Crystal & Theory & Electron affinity [eV] \\
\hline
C-terminated 3C-SiC(111) covered with 1/3 ML each of H, NC and SiH$_3$ at +2.6% strain & r2SCAN & 5.77 \\